Calculated properties

Task: estimate the HSE result for C$_{15}$H$_{20}$Cl$_2$N$_2$Ru (P-1).
Answer: calculated band-gap energy 3.59 eV

Task: estimate the BEEF-vdW result for LiSc$_2$BiO$_6$ (R3) (-0.75% equibiaxial strain in (0001)) (remark: doubtful).
Answer: conduction-band effective mass 0.80 m_e

Task: estimate the r²SCAN and r²SCAN+rVV10 result for Ba$_3$YSb$_3$ (C2/c).
Answer: max. polar LO freq. 178 cm⁻¹

Task: estimate the r²SCAN+rVV10 and r²SCAN result for half-Heusler NdPdBi (remark: signs depend on the cell's orientation).
Answer: piezoelectric constant e$_{14}$ 0.28 C/m2

Q: What does r²SCAN with HSE06 band edges give for Cd vacancy in Li2CdSiS4 (Pmn21) (remark: further charges may be stable)?
A: The unpaired electron number in the q = +2 state is 0.00, the unpaired electron number in the q = 0 state is 0.00, the unpaired electron number in the q = -1 state is 1 and the unpaired electron number in the q = -2 state is 0.00.

Q: What does r²SCAN+U give for CuMnVO$_4$ (Cmcm)?
A: The net magnetization is 0.00 μB per atom.

Q: What does r²SCAN give for SrGe$_5$ (Imma)?
A: The first-neighbor distance r(Ge–Ge) is 2.57 Å and the nearest-neighbour bond length d(Sr–Ge) is 3.21 Å.

Q: What does DFT-LDA give for Pb2SnCl6 (R-3m) (on the lattice of Pb2SnBr6) (remark: doubtful: a control may not isolate what it is meant to, or may not be quite as described)?
A: The frequency of the lowest Γ-point optical mode (negative values denote imaginary frequencies) is 15.23 cm⁻¹.

Q: What does r²SCAN give for Ca3Rh2Ge4 (C2/m)?
A: The absorptive part ε$_2$ of the interband dielectric function averaged from 800 to 2500 nm is 26.

Q: What does r²SCAN give for platinum incorporated on the rhodium sublattice in Zr$_4$RhCu$_3$ (R-3m) (site fraction 1/4)?
A: The lattice parameter a is 4.610 Å, the unit-cell parameter c is 22.75 Å, the mean distance between the dopant and its 8 nearest neighbours is 2.843 Å and the per-atom volume change ΔV/V$_0$ is 0.415 %.

Task: estimate the r²SCAN result for FeNi$_6$Zn$_2$ (P-62m).
Answer: product of resistivity and electron mean free path along the least favourable axis 14.8 ×10⁻¹⁶ Ω m² and transport spin polarisation 55 %

Q: What does r²SCAN+rVV10 give for orthorhombic Ru$_5$Si$_3$(010) on top of tetragonal SnF$_4$(001)?
A: The smallest cross-interface atomic separation is 1.67 Å and the interface dipole potential is -2.47 eV.

Q: What does r²SCAN+rVV10 give for KAgSc$_2$Br$_8$ (P2/m)?
A: The formation energy is -1.64 eV atom⁻¹.

Task: estimate the r²SCAN result for the (10-10) NdZnSn surface (P6$_3$/mmc) (outermost layer half a plane of Nd, subsurface ZnSn).
Answer: vertical relaxation of surface neodymium (negative towards the centre of the slab) -0.30 Å

Q: What does r²SCAN give for PtInGa$_2$ (Cmcm)?
A: The elastic constant C$_{11}$ is 132 GPa, the elastic constant C$_{12}$ is 97.2 GPa, the elastic constant C$_{13}$ is 86.4 GPa, the elastic constant C$_{22}$ is 232 GPa, the elastic constant C$_{23}$ is 55.6 GPa and the elastic constant C$_{33}$ is 158 GPa.

Q: What does r²SCAN give for La$_2$ScPt$_2$ (P4/mbm)?
A: The average La Bader charge is 1.35 e, the average Sc Bader charge is 0.97 e and the average Pt Bader charge is -1.84 e.